Sb2SeS2 in C2/m was studied in HSE06 + spin-orbit coupling, where its undoped conductivity over relaxation time (best conducting, 900 K) equals 0.0033 ×10¹⁸ per Ω m s, its undoped conductivity over relaxation time (second, 900 K) equals 0.0021 ×10¹⁸ per Ω m s and its undoped conductivity over relaxation time (third, 900 K) equals 0.0010 ×10¹⁸ per Ω m s.